| Crystal | Symmetry | System | Theory | Remark | Result |
|---|---|---|---|---|---|
| stannite-type ZnCu2SiSe4 | - | at 300 K | r²SCAN | - | lattice thermal conductivity along the a axis 5.8 W m-1 K-1; b-axis lattice thermal conductivity 5.8 W m-1 K-1; lattice thermal conductivity along [001] 5.2 W m-1 K-1 |
| CuDyBaTe3 | Cmcm | at 300 K | r2SCAN+rVV10 | - | lattice thermal conductivity along the a axis 2.5 W m-1 K-1; b-axis lattice thermal conductivity 1.0 W m-1 K-1; lattice thermal conductivity along [001] 1.3 W m-1 K-1 |
| SnGd2I2 | P-3m1 | at 300 K | r2SCAN+rVV10 | - | κ_ph 3.6 W m-1 K-1; κ_L (isotopically pure) 3.6 W m-1 K-1; lattice thermal conductivity at a grain size of 100 nm 2.5 W m-1 K-1; lattice thermal diffusivity α_L 3.2 mm²/s; constant-volume heat capacity 1.13 MJ/(m³ K); heat-capacity-weighted anharmonic phonon linewidth as a percentage of frequency 0.78 |
| InO2H | Pmn21 | at 600 K | r²SCAN | - | lattice thermal conductivity along the a axis 9.6 W m-1 K-1; b-axis lattice thermal conductivity 5.8 W m-1 K-1; lattice thermal conductivity along [001] 7.2 W m-1 K-1 |
| Al9Mn3Si | P63/mmc | at 600 K | r²SCAN | metallic, and in good metals electrons carry most of the heat; the lattice part leaves out scattering by electrons, so may be too high | lattice thermal conductivity along the a axis 3.5 W m-1 K-1; b-axis lattice thermal conductivity 3.5 W m-1 K-1; lattice thermal conductivity along [001] 4.0 W m-1 K-1 |
| MgSnB2O6 | R-3 | at 300 K | r²SCAN | - | κ_ph 16 W m-1 K-1; κ_L (isotopically pure) 17 W m-1 K-1; lattice thermal conductivity at a grain size of 100 nm 9.2 W m-1 K-1; lattice thermal diffusivity α_L 6.0 mm²/s; constant-volume heat capacity 2.64 MJ/(m³ K); heat-capacity-weighted anharmonic phonon linewidth as a percentage of frequency 0.78 |